First-principles data

compound  symmetry  case  theory  remark  result
Ca$_{2}$Cu$_{4}$Zn$_{3}$Al  P$\bar{4}$m2  -  r2SCAN  -  density 5.34 g/cm³
RbCoCr$_{2}$O$_{8}$  P$\bar{1}$  -  r2SCAN+U  -  electron mass (at 3° from [1−10]) 1.4 m_e; electron mass (at 3° from [110]) 8.5 m_e; electron mass (at 4° from the normal to the ab plane) 31 m_e
monoclinic barium bismuth oxide  C2/m  -  HSE06  -  calculated least direct gap 1.77 eV; calculated band gap with spin-orbit coupling 0.59 eV; calculated least direct gap with spin-orbit coupling 1.70 eV
α-calcium silicon nitride  -  antisite silicon on the nitrogen sublattice (SiN), Wyck. 8c, x/a = 0.15, y/b = 0.72, z/c = 0.04  r2SCAN with HSE06 band edges  further charges may be stable  zero phonon line (hole capture at charge -1) 2.42 eV; relaxation energy (hole capture at charge -1) 0.72 eV; mean phonon energy (hole capture at charge -1) 66 meV; lower bound on the Huang Rhys factor (hole capture at charge -1) 11.0; emission peak if radiative (hole capture at charge -1) 1.69 eV
Hf$_{4}$Te$_{3}$Se  C2  -  SG4  -  energy of formation -0.86 eV/atom
KNa2LaI6  R3  -  PBEsol  -  elastic constant C33 16.66 GPa; elastic constant C44 4.76 GPa; Poisson's ratio (Hill average) 0.361; longitudinal speed of sound in a polycrystal 2.106 km/s; transverse speed of sound in a polycrystal 0.982 km/s; elastic Debye temperature 94.66 K
La$_{2}$Fe$_{2}$Si$_{2}$B  C2/m  -  r2SCAN  The state that began with all its spins parallel has lost its moments, and lies 47 meV per spin above this order in r2SCAN, which is far less than parallel spins do in the model. So its spins don't follow the model, and none of these values can be relied on  mean spins with what they induce (Fe) 1.01 μB
Rb3MnH5  I4/mcm  -  r2SCAN  -  energy of formation -0.24 eV/atom
La$_{2}$YHfN$_{4}$  P2/m  -  r2SCAN  metallic, and in good metals electrons carry most of the heat  bulk over shear modulus 1.60; longitudinal sound speed 6.20 km/s; transverse sound speed 3.62 km/s; mean sound speed 4.02 km/s; Debye temperature 481 K; minimum lattice thermal conductivity 1.2 W/(m K)
Cd$_{3}$ZnS$_{3}$Se  Amm2  -  LDA  doubtful: it includes the strain energy of another functional's geometry  energy of formation -0.66 eV/atom
Ba$_{3}$In$_{2}$P$_{4}$  C2/c  phosphorus-site carbon (CP), site (0.16, 0.09, 0.57), multiplicity 8, Wyckoff letter f  r2SCAN+rVV10 with HSE06 band edges  -  zero phonon line (electron capture at charge 0) 1.28 eV; relaxation energy (electron capture at charge 0) 0.33 eV; mean phonon energy (electron capture at charge 0) 22 meV; lower bound on the Huang Rhys factor (electron capture at charge 0) 15.0; classical barrier to nonradiative capture (electron capture at charge 0) 0.66 eV; emission peak if radiative (electron capture at charge 0) 0.94 eV
TaSb$_{25}$Se$_{40}$  R3  -  r2SCAN+rVV10  -  volume 30.3 Å³/atom
(001)-oriented V$_{3}$Cu$_{2}$ surface  I4/mmm  13.7 Å thick film  GAM  -  density of states within about 0.2 eV of the Fermi level 0.975 states/eV per atom
C26H29HgNO3  P1  -  r2SCAN+rVV10 shifted to the HSE06 gap  -  refractive index at 589 nm (at 49° from b) 1.69; refractive index at 589 nm (at 45° from a) 1.84; refractive index at 589 nm (at 15° from c) 1.94
CaMgPtIn  Cmc2$_{1}$  -  r2SCAN  -  elastic constant (C11) 89.8 GPa; elastic constant (C12) 46.7 GPa; elastic constant (C13) 61.5 GPa; elastic constant (C22) 89.6 GPa; elastic constant (C23) 42.0 GPa; elastic constant (C33) 96.9 GPa
RhGaAl$_{4}$  I4$_{1}$/amd  -  r2SCAN  -  nearest neighbours (Rh–Al) 2.51 Å; nearest neighbours (Ga–Al) 2.63 Å